Ag2CdSnSe2S2 [Fmm2] by r2SCAN+rVV10 => avg. on-site spring constant k of Ag 51 N/m, avg. on-site spring constant k of Cd 85 N/m, avg. on-site spring constant k of Sn 199 N/m, avg. on-site spring constant k of Se 118 N/m, avg. on-site spring constant k of S 126 N/m
Ba2CuZn [#38] by r²SCAN => Zn NQCC (absolute value) 11.9 MHz, highest pure quadrupole resonance frequency of zinc 3.15 MHz